Computed values

Compound, Symmetry, Functional, Remark, Intrinsic Saa(300 K) [μV/K], Intrinsic Saa(600 K) [μV/K], Intrinsic Saa(900 K) [μV/K], Intrinsic Seebeck coefficient along the b axis at 300 K [μV/K], Intrinsic Seebeck coefficient along the b axis at 600 K [μV/K], Intrinsic Seebeck coefficient along the b axis at 900 K [μV/K]
InSbSe₃, #36, r2SCAN with spin–orbit coupling, "The undoped crystal's own electrons and holes change the coefficient by 10 μV/K or more up to 10¹⁸ per cm³ at 600 K and up to 10¹⁹ at 900 K, and the second set's often at heavier doping and lower temperature too. Those values, of which some even have their sign reversed, hang on the gap, and on giving electrons and holes the same relaxation time. r2SCAN usually makes a gap too narrow. HSE06 gives these bands a gap of 0.58 eV", -117, -5, 14, -468, -262, -222